DFT results

crystal; space group; functional; total magnetic moment [μB/formula unit]
TlMoF₄; C2/c, monoclinic; r2SCAN+U; 0.00
Na₂VO₂N; Pna2₁, orthorhombic; r2SCAN+rVV10; 0.00
Sb₃O₄F; P2/c, monoclinic; r2SCAN+rVV10; 0.00
Mg₂Ge₃O₈; P6₃mc, hexagonal; hybrid DFT (HSE06); 0.00
HT-cuprous cyanide; R3m, rhombohedral; DFT (r2SCAN); 0.00
PbZn₃₁Te₃₂; Pm, monoclinic; r2SCAN+rVV10; 0.00
Ba₂NbN₃; C2/c, monoclinic; DFT (r2SCAN); 0.00
Ca₂Po₅Te; P4/mmm, tetragonal; DFT (r2SCAN); 0.00
pyrite-type SiP2; Pa-3; r2SCAN+rVV10; 0.00
Y16Si31P; Fmm2; DFT (PBEsol); 0.00
K₂Mo₃S₁₃; P31m, trigonal; vdW-DF3-opt2; 0.00
SrN2; P42/mnm; DFT (r2SCAN); 0.00